According to r2SCAN+rVV10, Pd3CrTe8 (space group C2/m) has a largest spin moment within a sphere of 3.01 μB.